Calculated properties

Formula & Space group & Theory & Result \\
\hline
CuGaTe2 & C222 & r²SCAN+rVV10 & conventional cell volume (24 atoms) 645.6 Å³ \\
wurtzite HgTe & P63mc & SCAN & conventional cell volume (Z = 2) 136.9 Å³; volume per atom 34.22 Å³ \\